Computed values

When Cu4OS (space group P-43m, No. 215) is calculated with DFT-PBEsol, the conventional cell volume is 93.55 Å³ and the number of atoms in the cell is 6.

When Pd2Pt6In (space group Imm2, No. 44) is calculated with DFT (r2SCAN), the conventional cell volume (18 atoms) is 280.0 Å³.

We ran r2SCAN+rVV10 on B2 cesium bromide and found that its conventional cell volume (Z = 1) is 77.34 Å³ and its volume per atom is 38.67 Å³.

When WS2 (space group I-42d) is calculated with revTPSS, the conventional cell volume (12 atoms) is 256.5 Å³.

We ran PET-OMat-S (machine-learned potential) on Cu3Au-type Ni3In and found that its conventional cell volume is 51.99 Å³ and its number of formula units Z is 1.

When NbNiP (space group Pnma, No. 62) is calculated with DFT (r2SCAN), the conventional cell volume (12 atoms) is 154.3 Å³ and the volume per atom is 12.86 Å³.

We ran DFT (r2SCAN) on Cs3Tl(TeO3)2 (space group P3, No. 143) and found that its conventional cell volume is 305.9 Å³, its number of atoms in the cell is 12 and its volume per atom is 25.49 Å³.

We ran DFT-PBE on NaAlSi2O6 jadeite and found that its conventional cell volume (Z = 4) is 417.6 Å³.

We ran DFT (r2SCAN) on rutile CrO2 (space group P42/mnm) (remark: not the ground state) and found that its conventional cell volume (Z = 2) is 56.90 Å³.

We ran SevenNet-l3i5 (machine-learned potential) on NaInCr2O8 (space group C2/m) and found that its conventional cell volume (Z = 2) is 369.2 Å³.

When Ga3AlAs2Bi2 (space group P3m1, No. 156) is calculated with DFT-PBE, the conventional cell volume is 226.5 Å³ and the number of formula units Z is 1.

When α-BaHfP2O8 is calculated with DFT (r2SCAN), the conventional cell volume is 357.6 Å³ and the number of formula units Z is 2.

We ran DFT (r2SCAN) on Ti4GeC2O (space group R-3m) and found that its conventional cell volume (hexagonal axes, 24 atoms) is 280.3 Å³ and its volume per atom is 11.68 Å³.

When Rh2ZnIn (space group P4/mmm) is calculated with r2SCAN+D3(BJ), the conventional cell volume (4 atoms) is 58.43 Å³.

We ran DFT (r2SCAN) on TmNi4As2 (space group P42/mnm, No. 136) and found that its conventional cell volume is 190.5 Å³ and its number of formula units Z is 2.

We ran PBEsol+D3 on KAgO2 (space group C2/m, No. 12) (remark: doubtful: it relaxed to a cell whose proportions differ from the given one's by over 8%) and found that its conventional cell volume (Z = 2) is 121.8 Å³ and its volume per atom is 15.23 Å³.

When VWPt6 (space group P-6m2, No. 187) is calculated with hybrid DFT (HSE06), the conventional cell volume is 118.6 Å³ and the number of formula units Z is 1.

We ran r2SCAN+U on LaFeF6 (space group C2/m, No. 12) and found that its conventional cell volume (32 atoms) is 439.4 Å³.

We ran PET-OMat-S (machine-learned potential) on CuCd2GaSe4 (space group Pmn21, No. 31) and found that its conventional cell volume (16 atoms) is 416.8 Å³ and its volume per atom is 26.05 Å³.

We ran DFT-PBEsol on SiGa (space group I-4m2, No. 119) and found that its conventional cell volume (Z = 2) is 66.17 Å³.

When sphalerite zinc selenide is calculated with PBEsol+D3(BJ), the conventional cell volume is 179.2 Å³ and the number of formula units Z is 4.

We ran r2SCAN+D3(BJ) on TeSe2 (space group P41212) and found that its conventional cell volume (Z = 4) is 365.3 Å³.

We ran r2SCAN+U on Na2NiCoO4 (space group P2/m, No. 10) and found that its conventional cell volume (8 atoms) is 76.64 Å³.

When AsPSeTe2 (space group R3m, No. 160) is calculated with PBE+D3(BJ), the conventional cell volume (hexagonal axes) is 364.7 Å³ and the number of formula units Z is 3.